DFT results

ordered Al₀.₅Sc₀.₂₅In₀.₂₅N [P4mm, tetragonal] by DFT-PBEsol → lowest optical phonon frequency at Γ (imaginary shown as negative) 52.13 cm^-1
HfPtGe [Pnma] by r²SCAN+D4 → V/N 16.7 Å3/atom
Na₃AlP₂ [C2/c, monoclinic], -4.5% biaxial strain in (001), no Poisson relaxation by HSE06@PBE → theoretical band-gap energy 2.32 eV
K3NiF6 [I4/m] by r²SCAN+U → ΔEf -2.64 eV atom⁻¹
Tb₂CdTl₃ [Cmmm, orthorhombic] by DFT-PBEsol → ΔEf -0.35 eV atom⁻¹
K₃Ag₃Sb₂ [R3̄m, rhombohedral] by DFT-HSE06 → theoretical direct band gap 1.74 eV
LiPdAs [F4̄3m, cubic] by DFT-r2SCAN → ρ 6.29 g cm⁻³, cohesive energy (E_coh) 3.33 eV atom⁻¹, D(EF) 0.481 per eV per atom
AgHgSI [P2₁2₁2₁, orthorhombic] by r²SCAN+rVV10 → ρ 6.73 g cm⁻³, energy relative to the most stable decomposition products -7 meV atom⁻¹, cohesive energy (E_coh) 2.37 eV atom⁻¹; vs experimental value: AgHgSI (high-temperature orthorhombic): density = 6.7 g/cm³ (X-ray density)
α-titanium nitride iodide by DFT-r2SCAN → magnetic moment 0.00 μ_B/atom
SrCrHO₂ [P4/mmm, tetragonal] by G0W0@HSE06 → smallest same-spin direct gap from G0W0 on top of HSE06 3.12 eV, spin splitting of the conduction band edge (HSE06+G0W0) 0.00 eV, Eg (G0W0/HSE06) 3.12 eV, energy separation between spin-up and spin-down valence band maxima from one-shot GW on HSE06 0.00 eV
orthorhombic vanadium pentoxide [Pmmn, orthorhombic] by DFT-r2SCAN → ρ 3.39 g cm⁻³, energy relative to the most stable decomposition products 9 meV atom⁻¹, cohesive energy (E_coh) 5.83 eV atom⁻¹; vs experimental value: density = 3.357 g/cm³, cohesive energy = 5.56 eV per atom
ordered Cd₀.₅Hg₀.₂₅Zn₀.₂₅S [P3m1, trigonal], (0001) biaxial strain, ε = -0.8% by DFT-PBE → electron band mass 0.10 m_e
wurtzite lithium chloride by DFT-r2SCAN → hydrostatic piezoelectric coefficient dh 0.8 pC/N, minimum principal piezoelectric strain coefficient for a field along the polar axis -8.7 pC/N, max. piezoelectric shear coefficient d_shear 23.9 pC/N, maximum thickness-shear electromechanical coupling coefficient k² 12.5 %
Lu₄BiO₄Br [P1̄, triclinic] by DFT-r2SCAN → ρ 9.58 g cm⁻³, energy relative to the most stable decomposition products 13 meV atom⁻¹, cohesive energy (E_coh) 6.28 eV atom⁻¹
Sr₂MnHfO₆ [I4/m, tetragonal] by G0W0@r²SCAN → smallest same-spin direct gap from G0W0 on top of r²SCAN 3.76 eV, CBM exchange splitting ΔEex (G₀W₀/r²SCAN) 0.00 eV, G₀W₀(r²SCAN) bandgap 3.72 eV, quasiparticle spin splitting of the VB edge in r²SCAN-based G_0W_0 0.00 eV
BiTaNF₅ [P2₁/m, monoclinic] by DFT-r2SCAN → ρ 7.54 g cm⁻³, energy relative to the most stable decomposition products 93 meV atom⁻¹, cohesive energy (E_coh) 4.94 eV atom⁻¹
CaPb [P4/mmm, tetragonal] by DFT-PBEsol → average DOS within approximately ±0.4 eV of the Fermi level 0.449 states/eV per atom, G_VRH 19.90 GPa, Young's modulus E in the Hill approximation 50.83 GPa, highest zone-center phonon frequency of the computed cell 191.1 cm^-1, polycrystalline Poisson's ratio ν (Hill average) 0.277, longitudinal sound velocity vl (polycrystalline) 3.005 km s⁻¹
BeZnS₂ [P3m1, trigonal], (0001) biaxial strain, ε = -1.5% by DFT-PBEsol → G_VRH 45.76 GPa, Young's modulus E in the Hill approximation 118.0 GPa, single-crystal elastic constant C11 153.4 GPa, single-crystal elastic constant C12 64.71 GPa, single-crystal elastic constant C13 50.52 GPa
RaSbO₃ [Fm3̄m, cubic] by r²SCAN+rVV10 → ρ 8.44 g cm⁻³, energy relative to the most stable decomposition products 30 meV atom⁻¹, cohesive energy (E_coh) 4.82 eV atom⁻¹
ordered MgGa₀.₅Al₁.₅O₄ [Cm, monoclinic], point defect V_O[0] (site 8 of 8), 28 atoms per supercell by DFT-HSE06 → theoretical widest gap in the density of states around EF 4.314 eV, theoretical highest occupied to lowest unoccupied eigenvalue gap 4.314 eV
RbVTeO₆ [P4₁, tetragonal] by r²SCAN, of the electrons alone, at long wavelengths → RI 2.163, birefringence δ 0.067
zinc-blende BeS [F-43m], at 3 GPa by DFT-PBEsol → theoretical band-gap energy 2.84 eV; vs experimental value: BeS (F-43m) at ambient pressure: band gap = 5.5 eV
tin(II) bromide [Pnma, orthorhombic] by the Bethe-Salpeter equation (on r²SCAN's bands) → lowest singlet exciton binding energy from the Bethe–Salpeter equation 0.346 eV, energy offset ΔE of the lowest optically bright exciton from the lowest singlet state 65 meV, total oscillator strength of the lowest bright exciton 0.93 per nm³, f_osc (first bright exciton, optimal polarization) 2.8 per nm³, exciton singlet–triplet splitting 215.0 meV
2H-CuYO2 [P63/mmc] by DFT-PBEsol → lowest optical phonon frequency at Γ (imaginary shown as negative) 36.13 cm^-1, lattice thermal conductivity (κxx + κyy + κzz)/3 at 300 K 17.02 W m-1 K-1, lattice thermal conductivity perpendicular to the c axis at 300 K 15.62 W m-1 K-1, κL along the c axis at 300 K 19.80 W m-1 K-1, directionally averaged lattice thermal conductivity at 300 K without isotope scattering 17.26 W m-1 K-1